Calculated properties

With r2SCAN meta-GGA, we obtain for Cs4Au2AsP (Amm2, no. 38) (-2.4% axial strain in the [100] direction) a hole eff. mass (directional harmonic avg.) of 0.943 m₀, a total energy per atom referenced to zero strain of 1.041 meV/atom and a σ (uniaxial, tension positive) of -0.358 GPa.

With r2SCAN with spin–orbit coupling, we obtain for Ti4NbNi (P4/mmm, no. 123) an orbital contribution to the Ni magnetic moment with spins oriented along the c axis of 0.007 μB.

Calculations on V2Ru (I4/mmm, no. 139) with r2SCAN meta-GGA yield a Fermi-level DOS projected onto V 3d orbitals (per eV per V atom) of 0.81 and a Fermi-level DOS projected onto Ru 4d orbitals (per eV per Ru atom) of 0.26.

With r2SCAN meta-GGA, we obtain for a (0001) slab of U2N2Se (P-3m1, no. 164) (outermost layer half a plane of Se, subsurface U) a sphere-integrated magnetisation of the outermost uranium atoms of 1.52 μB.

With r2SCAN+rVV10, we obtain for Imm2 Cu2SnTe3(010) on I4/m Ba2CaWO6(112) (remark: this method failed a lab check: work of separation) an ideal work of separation of 0.675 J/m^2.

Calculations on Ag3PtCl2F6 (C2/m, no. 12) with r2SCAN meta-GGA yield an electric field gradient (EFG) Vzz at chlorine nuclei of 12.7 ×10²¹ V/m², a η of the EFG at Cl of 0.73, an absolute value of the nuclear quadrupole coupling constant of chlorine of 25.2 MHz and a frequency of the uppermost Cl NQR line of 13.7 MHz.

With r2SCAN with HSE06's shift, we obtain for Si0.13B0.675N0.195:H glass (23 at.% H, mass density 2.345 g cm⁻³) (remark: a learned potential made the glass; this method failed a lab check: refractive index) a RI at 633 nm of 2.759.

With r2SCAN meta-GGA, we obtain for Gd2HgPb3 (Cmmm, no. 65) a Pb 6s electron count per atom (filled states) of 1.6, a mean energy of the filled lead 6s states measured from the Fermi level of -8.63 eV, a Pb 6p electron count per atom (filled states) of 2.7 and a mean energy of the filled lead 6p states measured from the Fermi level of -2.27 eV.

With r2SCAN meta-GGA, we obtain for HfZrCo2Zn (Imm2, no. 44) an electric field gradient (EFG) Vzz at zinc nuclei of 8.30 ×10²¹ V/m², a η of the EFG at Zn of 0.74, an absolute value of the nuclear quadrupole coupling constant of zinc of 24.5 MHz and a frequency of the uppermost Zn NQR line of 6.77 MHz.

With r2SCAN meta-GGA, we obtain for a (100) slab of Zr4NiZn (I422, no. 97) (non-spin-polarized) a WF of 3.11 eV.

Calculations on Pu5Pt3 (P63/mcm, no. 193) with r2SCAN meta-GGA yield a mean Bader effective charge QB of Pu of 1.04 e and a mean Bader effective charge QB of Pt of -1.73 e.

Calculations on BaCoRhAs2 (I-4m2, no. 119) with r2SCAN meta-GGA yield a bare plasma frequency ωpl of 3.31 eV, an rms Fermi velocity ⟨v_F²⟩^(1/2) of 4.03 ×10⁵ m/s, a ρ0 × λ of 20.3 ×10⁻¹⁶ Ω m², an ωp,min of 2.44 eV, a max. plasma freq. of 3.66 eV and an electrical resistivity times electron mean free path (ρ·λ) for transport along the best axis of 16.5 ×10⁻¹⁶ Ω m².

Calculations on Ta-Zr-Si-O glass (cation ratio Ta:Zr:Si = 60:32:8) with r2SCAN with HSE06's shift (remark: a learned potential made the glass) yield a calculated Tauc gap energy ET of 4.854 eV and a RI at 633 nm of 2.064.

With r2SCAN+rVV10, we obtain for Mg3MnTe4 (Pmn21, no. 31) a Mg a-axis RMS displacement at 298 K of 0.143 Å, a square root of the b-axis mean-square displacement of Mg at 298 K of 0.144 Å, a r.m.s. amplitude of thermal vibration of Mg along the c-axis at T = 298 K of 0.147 Å, a Mn a-axis RMS displacement at 298 K of 0.141 Å, a square root of the b-axis mean-square displacement of Mn at 298 K of 0.140 Å and a r.m.s. amplitude of thermal vibration of Mn along the c-axis at T = 298 K of 0.143 Å.

Calculations on C20H14N4 (P-1, no. 2) with r2SCAN with spin–orbit coupling yield a SOC-induced valence-band spin splitting of 0.00 meV, a linear-in-k valence-band spin-splitting parameter of 0.00 eV Å, a spin-orbit-induced spin splitting in the conduction band of 0.00 meV and a spin-splitting parameter α of the conduction band of 0.00 eV Å.

With r2SCAN with spin–orbit coupling, we obtain for Ba3ThSe5S2 (Imm2, no. 44) a r2SCAN gap with SOC of 1.79 eV.

With r2SCAN meta-GGA, we obtain for GaAl4N5 (Imm2, no. 44) a D_calc of 3.877 g/cc, a mean nearest-neighbour distance of 1.893 Å, a lattice parameter a of 3.108 Å, a lattice parameter b of 15.54 Å, a c lattice constant of 4.392 Å and an avg. NN distance at the Ga site (4 neighbors) of 1.949 Å.

With r2SCAN+rVV10, we obtain for Y4AgTe3 (Cmmm, no. 65) an electric field gradient (EFG) Vzz at silver nuclei of 8.14 ×10²¹ V/m² and a η of the EFG at Ag of 0.45.

With r2SCAN meta-GGA, we obtain for TlSn2SbO8 (Cmmm, no. 65) an average volume per atom of 12.5 A^3/atom.

Calculations on Sr2PdHfO6 (Fm-3m) with HSE06 hybrid DFT yield a calculated minimum vertical gap between the valence and conduction bands of 3.23 eV, a calculated band gap in the presence of spin-orbit coupling of 3.19 eV and a calculated lowest direct energy gap with spin–orbit effects of 3.19 eV.

Calculations on tetragonal ThOTe (001) with a tetragonal TaO2 (100) overlayer with r2SCAN+rVV10 (remark: this method failed a lab check: work of separation) yield an ideal work of separation of 0.23 J/m^2.

Calculations on cubic BaZrO3 (100) with a cubic Ag (110) overlayer, lattice match 2 with r2SCAN+rVV10 (remark: this method failed a lab check: work of separation) yield an ideal work of separation of 1.07 J/m^2.

Calculations on Al5Sb3Se3 (Pmm2, no. 25) with r2SCAN meta-GGA yield an average volume per atom of 28.5 A^3/atom.

With r2SCAN+rVV10, we obtain for Se11S (P2, no. 3) a bulk modulus B of 21 GPa.

With r2SCAN meta-GGA, we obtain for CaThN2 (I41/amd) an energy separation ΔE to the next valence band of 0.00 eV.

With r2SCAN+rVV10, we obtain for orthorhombic AlGaN2 (100) [wurtzite (11-20)] with a tetragonal Gd2BiO2 (101) overlayer (remark: this method failed a lab check: work of separation) an ideal work of separation of 1.79 J/m^2.

Calculations on Mo3N2 (Immm, no. 71) with r2SCAN+rVV10 yield a D_calc of 9.50 g/cc, an E_hull (compound itself excluded from the hull) of 64 meV/atom, an energy of cohesion of 5.95 eV atom⁻¹ and an electronic DOS g(EF) of 0.41 per eV per atom.

Calculations on a (001) surface slab of ScAlN2 (~8 Å slab cut parallel to {100} of the cubic parent structure, with Ga occupying the outermost Sc sites) with HSE12 yield a calculated smallest direct gap of 2.936 eV.

With r2SCAN meta-GGA, we obtain for a (210) slab of cubic strontium hafnate (Pm-3m, no. 221) (outermost layer half a plane of SrO, subsurface HfO2) a calculated surface band gap of 3.42 eV.

With DFT (PBEsol), we obtain for a (101) slab of Ru4FeIr4 (I4/mmm, no. 139) (6.8 Å thick film) a WF of 5.06 eV.

With r2SCAN with spin–orbit coupling, we obtain for holes in the valence band of Ag2CdSnSe3S (Cm, no. 8) (remark: The undoped crystal's own electrons and holes change the coefficient by 10 μV/K or more up to 10¹⁹ per cm³ at 600 K and up to 10²⁰ at 900 K, and the second set's often at heavier doping and lower temperature too. Those values, of which some even have their sign reversed, hang on the gap, and on giving electrons and holes the same relaxation time. r2SCAN usually makes a gap too narrow. HSE06 gives these bands a gap of 0.81 eV) a largest ratio of power factor to scattering time at 300 K of 15 ×10¹⁰ W/(m K² s), a largest ratio of power factor to scattering time at 600 K of 41 ×10¹⁰ W/(m K² s) and a largest ratio of power factor to scattering time at 900 K of 63 ×10¹⁰ W/(m K² s).

Calculations on KPuSnCl6 (P42nm, no. 102) with r2SCAN+U yield a convex hull distance ΔE_hull of 53 meV/atom and a D_calc of 3.42 g/cc.